DFT results

Within r²SCAN+rVV10, orthorhombic Na2 Rb2 Te4 Zr1 (C222) is found to have a theoretical smallest valence-to-conduction band separation at the same k-point of 1.93 eV and a theoretical Eg^SOC of 1.90 eV.
inverse weberite ZnFeF5·2H2O was studied in r²SCAN+U, where its main component Vzz of the EFG tensor at O equals -16.6 ×10²¹ V/m², its EFG asymmetry (O) equals 0.53, its modulus of the oxygen nuclear quadrupole coupling e²Qq/h equals 10.3 MHz, its highest zero-field quadrupole resonance frequency of the O nuclei equals 2.94 MHz, its main component Vzz of the EFG tensor at H equals 3.75 ×10²¹ V/m² and its EFG asymmetry (H) equals 0.15.
Within r²SCAN, hexagonal B1 Co4 Ho1 (P6/mmm) is found to have an avg. Bader vol. (Ho) of 14.6 Å³, an avg. Bader vol. (Co) of 12.5 Å³ and an avg. Bader vol. (B) of 8.2 Å³.
Within r²SCAN, amorphous Fe0.65Nb0.2B0.15 (remark: a learned potential made the glass) is found to have a harmonic specific heat at 500 K of 0.423 kJ/(kg K) and a harmonic specific heat at 600 K of 0.429 kJ/(kg K).